Calculated properties

compound & space group & theory & result \\
\hline
monoclinic Na5GaGe2 & P21/m, monoclinic & HSE06 + spin-orbit coupling & undoped Seebeck coefficient (300 K) -450 μV/K; undoped Seebeck coefficient (600 K) -245 μV/K; undoped Seebeck coefficient (900 K) -188 μV/K \\
monoclinic Pb3Cr2(PO4)4 & P21/c, monoclinic & r2SCAN+U & Curie Weiss temperature -11 K \\